W2CrAlO8 [P2/c, monoclinic] by Boltzmann equation in r2SCAN+U (remark: without scattering by spins) → κ_lat anisotropy ratio (max/min) at 300 K from BTE calculations using r2SCAN with a Hubbard U correction 1.24, r2SCAN+U BTE phonon thermal conductivity κ_ph in the direction of poorest heat conduction at 300 K 8.94 W/(m·K), average lattice thermal conductivity at 300 K (r2SCAN+U) 9.71 W/(m·K)